| Formula | Space group | Case | Functional | Remark | Result |
|---|---|---|---|---|---|
| orthorhombic Hg4S3Se | Cmmm | constrained to the Pb4SeS3 lattice | vdW-DF-cx | - | density of states within about 0.2 eV of the Fermi level 0.626 states/eV per atom |
| monoclinic CuGa3Tb3 | C2/m | - | DFT (r2SCAN) | - | formation energy -0.66 eV per atom |
| trigonal C6Mo2Si3V | P3m1 | - | DFT-PBEsol | - | volume 11.2 Å³ per atom |
| K2(OH)Br | P21/m | interstitial O | r2SCAN with HSE06 band edges | - | transition level above valence band (+1/0) 0.85 eV; transition level below conduction band (+1/0) 4.32 eV; transition level above valence band (0/-1) 3.74 eV; transition level below conduction band (0/-1) 1.44 eV; transition level above valence band (-1/-2) 4.52 eV; transition level below conduction band (-1/-2) 0.65 eV |
| Ta3SCl7 | Cm | - | r2SCAN+rVV10 shifted to the HSE06 gap | - | theoretical onset above band gap 0.02 eV; onset of direct absorption at 10 per μm 1.82 eV; direct absorption at 589 nm 12 per μm; efficiency of an ideal solar cell 0.5 μm thick by direct absorption 22.3 % |
| hexagonal AsCs | P-62m | - | r2SCAN+rVV10 | - | electrons per atom (filled shells, Cs 5p) 5.9; band centre from the valence band top (filled shells, Cs 5p) -9.84 eV; electrons per atom (filled shells, As 4s) 1.7; band centre from the valence band top (filled shells, As 4s) -10.26 eV; electrons per atom (filled shells, As 4p) 3.9; band centre from the valence band top (filled shells, As 4p) -2.31 eV |
| SiS2(010)/InN(10-10) interface | - | - | r2SCAN+rVV10 with HSE06 band edges | - | valence offset (film less substrate) -1.75 eV; conduction offset (film less substrate) 1.44 eV |
| monoclinic Cl8HgMn4 | C2/m | - | r2SCAN+U shifted to the HSE06 gap | - | refractive index at long wavelengths 1.90; electronic permittivity 3.60; refractive index at 589 nm 1.95; birefringence at long wavelengths 0.057; birefringence at 589 nm 0.074; Abbe number 23 |
| AgInSiTe4 | I-4 | - | DFT (r2SCAN) | - | formation energy -0.26 eV per atom |
| rhombohedral H6PdSr | R-3m | - | MACE-MPA-0 (machine-learned potential) | - | formation energy -0.31 eV per atom |
| CdI2-type hafnium diselenide | - | Se vacancy (V_Se) | a hydrogen-like model (on r2SCAN+rVV10's band mass) | a hydrogen-like estimate | distance of the anion vacancy's deepest level from a band edge, by HSE06 0.05 eV; defect's donor level by HSE06, below the conduction-band bottom 0.01 eV |
| trigonal Se4SnZr | P-3m1 | - | hybrid DFT (HSE06) | - | theoretical band gap 0.89 eV |
| tetragonal F8NpRb2Tl | I-4m2 | - | r2SCAN shifted to the HSE06 gap | - | refractive index at 589 nm (across c) 1.70; refractive index at 589 nm (along c) 1.75 |
| cubic Ag3CrFO4 | P-43m | - | DFT (r2SCAN) | - | field gradient Vzz (Ag) -1.90 ×10²¹ V/m²; field gradient's asymmetry (Ag) 0.00; field gradient Vzz (Cr) 0.00 ×10²¹ V/m²; field gradient Vzz (O) 2.32 ×10²¹ V/m²; field gradient's asymmetry (O) 0.00; quadrupole coupling size (O) 1.44 MHz |
| SrMgSbCl | R-3m | - | r2SCAN+rVV10 | - | density 3.82 g/cm³; energy above competing phases 16 meV/atom; cohesive energy 3.63 eV/atom |
| Cr5Te4Se4 | C2/m | - | DFT (r2SCAN) | - | net magnetic moment 1.10 μB per atom |